Cu7Si [Fm-3m]; DFT-r2SCAN; bare Drude plasma energy 6.15 eV; LSPR quality factor −ε′/ε″ (λ = 633 nm) 0.96; solar absorptance αs (opaque) 24 %; daylight transmittance of a 10 nm film 29 %; interband ε2 averaged over 800–2500 nm 51
discandium carbide [P-3m1, trigonal], point defect Ag_Sc, 1 in 18; rev-vdW-DF2 (remark: doubtful: it includes the strain energy of another functional's geometry); substitution energy 1.66 eV